Task: estimate the r2SCAN result for Ag3La (Fm-3m).
Answer: unit cell volume (Z = 4) 363.9 Å³ and volume per atom 22.74 Å³

Task: estimate the r2SCAN+rVV10 result for KHg5Cl11 (C2/m).
Answer: unit cell volume (Z = 2) 906.8 Å³ and volume per atom 26.67 Å³

Q: What does r2SCAN give for HoGeSi (Cmcm)?
A: The unit cell volume is 245.0 Å³ and the number of atoms in the cell is 12.

Q: What does HSE06 give for Ag2CuAl4 (Cm)?
A: The unit cell volume is 222.3 Å³ and the number of formula units Z is 2.